crystal & symmetry & system & functional & result \\
\hline
ScCr$_{2}$VO$_{6}$ & R3, no. 146 & at T = 300 K & r2SCAN+U & wavenumber below which modes carry 50% of the heat in a polycrystal with 100 nm grains 136 cm-1; wavenumber below which modes carry 90% of the heat in a polycrystal with 100 nm grains 283 cm-1 \\
Cu2MnSnTe2Se2 & C2 & at 300 K & r2SCAN+rVV10 & wavenumber below which modes carry 50% of the heat in a polycrystal with 100 nm grains 41 cm-1; wavenumber below which modes carry 90% of the heat in a polycrystal with 100 nm grains 89 cm-1 \\
Hg3CdTe4 & Pmn21 & at 300 K & r2SCAN+rVV10 & wavenumber below which modes carry 50% of the heat in a polycrystal with 100 nm grains 33 cm-1; wavenumber below which modes carry 90% of the heat in a polycrystal with 100 nm grains 77 cm-1 \\
double perovskite Sr$_{2}$YbSbO$_{6}$ & - & at T = 300 K & r2SCAN meta-GGA & wavenumber below which modes carry 50% of the heat in a polycrystal with 100 nm grains 71 cm-1; wavenumber below which modes carry 90% of the heat in a polycrystal with 100 nm grains 189 cm-1 \\
Ga2TeSe2 & I41md & at 300 K & r2SCAN+rVV10 & wavenumber below which modes carry 50% of the heat in a polycrystal with 100 nm grains 38 cm-1; wavenumber below which modes carry 90% of the heat in a polycrystal with 100 nm grains 133 cm-1 \\
Ba2Mg(BO3)2 & R-3m & at 300 K & r2SCAN meta-GGA & wavenumber below which modes carry 50% of the heat in a polycrystal with 100 nm grains 84 cm-1; wavenumber below which modes carry 90% of the heat in a polycrystal with 100 nm grains 272 cm-1 \\
Rb$_{2}$CuCl$_{4}$ (rubidium tetrachlorocuprate(II)) & Cmce, no. 64 & at T = 300 K & r2SCAN+rVV10 & wavenumber below which modes carry 50% of the heat in a polycrystal with 100 nm grains 31 cm-1; wavenumber below which modes carry 90% of the heat in a polycrystal with 100 nm grains 95 cm-1 \\
LiFe5O8 & P4332 & at 600 K & r2SCAN+U & wavenumber below which modes carry 50% of the heat in a polycrystal with 100 nm grains 76 cm-1; wavenumber below which modes carry 90% of the heat in a polycrystal with 100 nm grains 134 cm-1 \\
pyrochlore Tl$_{2}$Mn$_{2}$O$_{7}$ & - & at T = 300 K & r2SCAN+U & wavenumber below which modes carry 50% of the heat in a polycrystal with 100 nm grains 88 cm-1; wavenumber below which modes carry 90% of the heat in a polycrystal with 100 nm grains 435 cm-1 \\
RbIn(SeO4)2 & R-3 & at 300 K & r2SCAN meta-GGA & wavenumber below which modes carry 90% of the heat in a polycrystal with 100 nm grains 176 cm-1 \\
BaAlSi$_{5}$O$_{2}$N$_{7}$ & P1, no. 1 & at T = 600 K & r2SCAN meta-GGA & wavenumber below which modes carry 50% of the heat in a polycrystal with 100 nm grains 220 cm-1; wavenumber below which modes carry 90% of the heat in a polycrystal with 100 nm grains 539 cm-1 \\
BaCaAlF$_{7}$ & P2/c, no. 13 & at T = 300 K & r2SCAN meta-GGA & wavenumber below which modes carry 50% of the heat in a polycrystal with 100 nm grains 51 cm-1; wavenumber below which modes carry 90% of the heat in a polycrystal with 100 nm grains 211 cm-1 \\
ZnAu2O4 & I41/amd & at 600 K & r2SCAN meta-GGA & wavenumber below which modes carry 50% of the heat in a polycrystal with 100 nm grains 70 cm-1; wavenumber below which modes carry 90% of the heat in a polycrystal with 100 nm grains 207 cm-1 \\
NaY(PO$_{4}$)F & C2/m, no. 12 & at T = 300 K & r2SCAN meta-GGA & wavenumber below which modes carry 50% of the heat in a polycrystal with 100 nm grains 87 cm-1; wavenumber below which modes carry 90% of the heat in a polycrystal with 100 nm grains 323 cm-1 \\
Mg2VN3 & Cmc21 & at 300 K & r2SCAN meta-GGA & wavenumber below which modes carry 50% of the heat in a polycrystal with 100 nm grains 160 cm-1; wavenumber below which modes carry 90% of the heat in a polycrystal with 100 nm grains 302 cm-1 \\
CuBSeS & I2$_{1}$2$_{1}$2$_{1}$, no. 24 & at T = 300 K & r2SCAN meta-GGA & wavenumber below which modes carry 50% of the heat in a polycrystal with 100 nm grains 63 cm-1; wavenumber below which modes carry 90% of the heat in a polycrystal with 100 nm grains 161 cm-1 \\